Crystal & Symmetry & Method & Result \\
\hline
HfZrTiNi3PdAs4 & Pm & DFT-r2SCAN & Hf 5d PDOS per atom integrated over occupied states 3.2; E$_F$-referenced center of mass of the occupied Hf 5d partial DOS -3.30 eV; Zr 4d PDOS per atom integrated over occupied states 3.1; E$_F$-referenced center of mass of the occupied Zr 4d partial DOS -3.09 eV; Ti 3d PDOS per atom integrated over occupied states 3.0; E$_F$-referenced center of mass of the occupied Ti 3d partial DOS -2.28 eV \\
In1 Mg2 Pd5 Si2 & No. 127 & DFT-r2SCAN & Pd 4d PDOS per atom integrated over occupied states 9.4; E$_F$-referenced center of mass of the occupied Pd 4d partial DOS -3.75 eV; In 5s PDOS per atom integrated over occupied states 1.2; E$_F$-referenced center of mass of the occupied In 5s partial DOS -6.48 eV; In 5p PDOS per atom integrated over occupied states 2.4; E$_F$-referenced center of mass of the occupied In 5p partial DOS -3.18 eV \\